Simulation summary

* La2PtGa7 (P4mm): r2SCAN meta-GGA plasma frequency ωp 3.24 eV, square root of the mean-square Fermi velocity 5.79 ×10⁵ m/s, ρλ 29.8 ×10⁻¹⁶ Ω m², ωp,min 2.11 eV, ωp,max 3.68 eV, product of resistivity and electron mean free path along the most favourable axis 23.6 ×10⁻¹⁶ Ω m²
* tetragonal Al1 Ba2 Ga3 Pt4 (P-4m2): r2SCAN meta-GGA plasma frequency ωp 4.51 eV, square root of the mean-square Fermi velocity 5.89 ×10⁵ m/s, ρλ 15.0 ×10⁻¹⁶ Ω m², ωp,min 2.86 eV, ωp,max 5.14 eV, product of resistivity and electron mean free path along the most favourable axis 11.4 ×10⁻¹⁶ Ω m²
* monoclinic Ni1 Pt3 Si4 (P21/m): r2SCAN meta-GGA plasma frequency ωp 4.37 eV, square root of the mean-square Fermi velocity 6.47 ×10⁵ m/s, ρλ 17.4 ×10⁻¹⁶ Ω m², ωp,min 3.70 eV, ωp,max 4.77 eV, product of resistivity and electron mean free path along the most favourable axis 13.6 ×10⁻¹⁶ Ω m²
* orthorhombic Np1 O8 Pb2 Tl1 (Cmmm): r2SCAN meta-GGA plasma frequency ωp 2.00 eV, square root of the mean-square Fermi velocity 3.74 ×10⁵ m/s, ρλ 49.0 ×10⁻¹⁶ Ω m², ωp,min 1.54 eV, ωp,max 2.46 eV, product of resistivity and electron mean free path along the most favourable axis 31.9 ×10⁻¹⁶ Ω m²
* tetragonal Au1 Pb3 (I-42m): r2SCAN meta-GGA plasma frequency ωp 3.88 eV, square root of the mean-square Fermi velocity 5.93 ×10⁵ m/s, ρλ 20.9 ×10⁻¹⁶ Ω m², ωp,min 3.38 eV, ωp,max 4.71 eV, product of resistivity and electron mean free path along the most favourable axis 15.2 ×10⁻¹⁶ Ω m²
* tetragonal Nb1 Pd9 Sb2 (P4/mmm): r2SCAN meta-GGA plasma frequency ωp 3.26 eV, square root of the mean-square Fermi velocity 3.09 ×10⁵ m/s, ρλ 15.8 ×10⁻¹⁶ Ω m², ωp,min 2.72 eV, ωp,max 3.50 eV, product of resistivity and electron mean free path along the most favourable axis 13.9 ×10⁻¹⁶ Ω m²
* monoclinic Co3 Pd4 (C2/m): r2SCAN meta-GGA plasma frequency ωp 5.29 eV, square root of the mean-square Fermi velocity 4.61 ×10⁵ m/s, ρλ 10.7 ×10⁻¹⁶ Ω m², ωp,min 4.99 eV, ωp,max 5.79 eV, product of resistivity and electron mean free path along the most favourable axis 9.10 ×10⁻¹⁶ Ω m²
* LaZrAs2 (R-3m): r2SCAN meta-GGA plasma frequency ωp 4.23 eV, square root of the mean-square Fermi velocity 6.14 ×10⁵ m/s, ρλ 17.6 ×10⁻¹⁶ Ω m², ωp,min 4.08 eV, ωp,max 4.30 eV, product of resistivity and electron mean free path along the most favourable axis 17.2 ×10⁻¹⁶ Ω m²
* cubic Ir2 N1 W3 (P4132): r2SCAN meta-GGA plasma frequency ωp 2.62 eV, square root of the mean-square Fermi velocity 2.22 ×10⁵ m/s, ρλ 17.0 ×10⁻¹⁶ Ω m²
* ZrPdCuIn (F-43m): r2SCAN meta-GGA plasma frequency ωp 3.93 eV, square root of the mean-square Fermi velocity 5.31 ×10⁵ m/s, ρλ 17.5 ×10⁻¹⁶ Ω m²
* rhombohedral Fe8 Y3 Zr1 (R3m): r2SCAN meta-GGA plasma frequency ωp 2.89 eV, square root of the mean-square Fermi velocity 2.76 ×10⁵ m/s, ρλ 22.7 ×10⁻¹⁶ Ω m², ωp,min 2.88 eV, ωp,max 2.90 eV, product of resistivity and electron mean free path along the most favourable axis 22.4 ×10⁻¹⁶ Ω m²
* tetragonal Al3 Sr1 Zn1 (I4mm): r2SCAN meta-GGA plasma frequency ωp 4.66 eV, square root of the mean-square Fermi velocity 8.38 ×10⁵ m/s, ρλ 21.3 ×10⁻¹⁶ Ω m², ωp,min 2.48 eV, ωp,max 5.44 eV, product of resistivity and electron mean free path along the most favourable axis 16.2 ×10⁻¹⁶ Ω m²